Simulation summary

- α-scandium: BLYP D(E) averaged from about 0.4 eV below to about 0.4 eV above E<sub>F</sub> 1.797 states/eV per atom